Computed values

| Compound | Space group | System | Method | Remark | Result |
|---|---|---|---|---|---|
| ordered Cd0.5Zn0.5Se | P3m1 | Li_Cd defect, at the chemical potential limit most favorable to the defect | r2SCAN+rVV10 with HSE06 band edges | - | defect formation energy at the valence band maximum (q = +1) 1.11 eV; defect formation energy at the valence band maximum (q = 0) 0.83 eV; defect formation energy at the valence band maximum (q = -1) 0.94 eV |
| V2WO8 | Cm | O vacancy, site 2a at 0.0 0 0.62, in the growth that favours it most | r2SCAN with HSE06 band edges | further charges may be stable | defect formation energy at the valence band maximum (q = +2) -4.61 eV; defect formation energy at the valence band maximum (q = +1) -2.21 eV |
| LaSb3Te6 | P2_1/m | La_i defect, at the chemical potential limit most favorable to the defect | r2SCAN+rVV10 with HSE06 band edges | further charges may be stable | defect formation energy at the valence band maximum (q = +3) 0.59 eV; defect formation energy at the valence band maximum (q = +2) 1.26 eV; defect formation energy at the valence band maximum (q = +1) 1.48 eV |
| ordered Mg0.5Hg0.25Zn0.25S | I-42m | v_Mg defect, at the chemical potential limit most favorable to the defect | r2SCAN with HSE06 band edges | further charges may be stable | defect formation energy at the valence band maximum (q = +4) -0.12 eV; defect formation energy at the valence band maximum (q = +3) 0.24 eV; defect formation energy at the valence band maximum (q = +2) 0.40 eV; defect formation energy at the valence band maximum (q = +1) 1.58 eV; defect formation energy at the valence band maximum (q = 0) 2.28 eV; defect formation energy at the valence band maximum (q = -1) 3.48 eV |